DFT results

compound  symmetry  system  functional  result
CaMgS2  P4/mmm  -  DFT (LDA)  lowest zone-centre optic mode frequency (negative when imaginary) 114.4 cm⁻¹
BaCa4Cd  P4/mmm, #123  biaxially strained by +3% in the (001) plane, cell otherwise fixed  DFT (r2SCAN)  lowest zone-centre optic mode frequency (negative when imaginary) 37.78 cm⁻¹
Cr3Si-type Mo3Sn  -  (001) in-plane biaxial strain of -2%  DFT-PBEsol  lowest zone-centre optic mode frequency (negative when imaginary) 104.3 cm⁻¹
Ti3Ru  Immm  on the lattice of Zr3Ru  DFT (r2SCAN)  lowest zone-centre optic mode frequency (negative when imaginary) 66.38 cm⁻¹
rutile GeO2  P42/mnm  +4.5% shear strain between [001] and [100]  DFT-PBEsol  lowest zone-centre optic mode frequency (negative when imaginary) 146.2 cm⁻¹
Zn4S3Te  P-4m2  -  DFT-PBEsol  lowest zone-centre optic mode frequency (negative when imaginary) 53.58 cm⁻¹; lattice thermal conductivity at 300 K, averaged over x, y and z 12.06 W m⁻¹ K⁻¹; phonon thermal conductivity perpendicular to the c-axis at 300 K 13.83 W m⁻¹ K⁻¹; c-axis lattice thermal conductivity at 300 K 8.524 W m⁻¹ K⁻¹; average lattice thermal conductivity of the isotopically pure crystal at 300 K 12.73 W m⁻¹ K⁻¹
MgCdZn4Se2Te4  C222, #21  -  DFT-PBEsol  lowest zone-centre optic mode frequency (negative when imaginary) 40.16 cm⁻¹
ScGa4AlAs6  P3m1, #156  -  DFT-PBEsol  lowest zone-centre optic mode frequency (negative when imaginary) 16.41 cm⁻¹
NaK2Br3  I4/mmm, #139  in the NaK2Cl3 lattice  DFT (r2SCAN)  lowest zone-centre optic mode frequency (negative when imaginary) 31.28 cm⁻¹; mean high-frequency relative permittivity 2.707; n_avg (long-wavelength limit, mean over directions) 1.645; birefringence (n_e − n_o) -0.003
NiPtPd8Bi2  C2/m, #12  under an applied pressure of 1.5 GPa  DFT-PBEsol  lowest zone-centre optic mode frequency (negative when imaginary) 72.90 cm⁻¹
B19 MoIr  Pmma, #51  (001) in-plane biaxial strain of +1%  DFT-PBEsol  lowest zone-centre optic mode frequency (negative when imaginary) 98.99 cm⁻¹
Mg2PdNi  P4/mmm, #123  -  hybrid DFT (HSE06)  lowest zone-centre optic mode frequency (negative when imaginary) 120.1 cm⁻¹
SnZrCl6  R-3, #148  uniaxial [0001] strain of +0.8%  DFT (LDA)  lowest zone-centre optic mode frequency (negative when imaginary) 52.75 cm⁻¹
HfIrCu  Cmcm, #63  -  DFT (r2SCAN)  lowest zone-centre optic mode frequency (negative when imaginary) 86.44 cm⁻¹
TaPt2Ag  I4/mmm, #139  -  PET-OMat-S (machine-learned potential)  lowest zone-centre optic mode frequency (negative when imaginary) 114.0 cm⁻¹
PtS  P42/mmc  -0.8% biaxial strain in the (110) plane  PET-OMat-S (machine-learned potential)  lowest zone-centre optic mode frequency (negative when imaginary) 106.4 cm⁻¹